Calculations on VOF [P2/m] with r2SCAN+U yield a calculated minimum direct energy gap of 0.78 eV.
With rev-vdW-DF2, we obtain for PtPdSe3S [C2/m] (P-1 order with 46% unlike pairs) (remark: doubtful: it relaxed to a cell whose proportions differ from the given one's by over 8%) a V/N of 19.6 Å³/atom.
Calculations on Yb2(C2O4)(HPO3)2·4H2O [P-1] with r²SCAN yield an incompressibility of 51 GPa.
With WC, we obtain for BaSrFe2C6 [Fm-3m] (cell parameters taken from BaSrFe2O6) a DOS within ~0.2 eV of E_F of 0.887 states/eV per atom, a spin polarisation near the Fermi level of 27.30 % and a maximum local spin moment of 0.798 μB.
Calculations on HoMnGe [Pnma] with r²SCAN yield an unscreened free-electron (Drude) plasma energy of 1.94 eV, a smallest principal Drude plasma energy ħω_p of 1.82 eV, a first (lowest) plasmon energy of 15.65 eV, a total solar absorptance of an opaque surface of 52 %, a visible light transmittance of a 10 nm film of 29 % and a hyperbolic bandwidth of 0.00 eV.
With r²SCAN, we obtain for Cs4Mg2PbSn [Amm2] a V/N of 48.5 Å³/atom.
With r2SCAN+rVV10, we obtain for the (110) surface of Ca2As [I4/mmm] (ending in half a plane of Ca over CaAs) an average surface stress (f_xx + f_yy)/2 (positive in tension) of 0.5 N/m.
Calculations on Y2MgGeC [P4/mmm] with r²SCAN yield a Drude plasma frequency of 1.81 eV, a Fermi-surface rms average of v_F of 5.60 ×10⁵ m/s, a bulk resistivity × electron mean free path of 86.2 ×10⁻¹⁶ Ω m², a lowest Drude plasma frequency of 1.73 eV, a plasma frequency along the direction where it is highest of 1.97 eV and a resistivity scaling figure of merit ρλ for the best axis of 71.6 ×10⁻¹⁶ Ω m².
Calculations on NiRhB [F-43m] with r²SCAN yield a number of 3d electrons per nickel atom in filled states of 8.8, a Ni 3d-band center vs. E_F (occupied states) of -1.94 eV, a number of 4d electrons per rhodium atom in filled states of 8.2, a Rh 4d-band center vs. E_F (occupied states) of -3.39 eV, a number of 2p electrons per boron atom in filled states of 2.5 and a B 2p-band center vs. E_F (occupied states) of -4.60 eV.
Calculations on C18H12Br2 [P21/c] with r2SCAN+rVV10 yield a calculated minimum direct energy gap of 1.53 eV.
With r2SCAN+rVV10, we obtain for the (101) surface of GeTaS3 [Pnma] (ending in Ge over S and S) an average surface stress (f_xx + f_yy)/2 (positive in tension) of 0.2 N/m.
With HSE06, we obtain for In3AlAs4 [P-43m] a calculated band gap of 1.04 eV.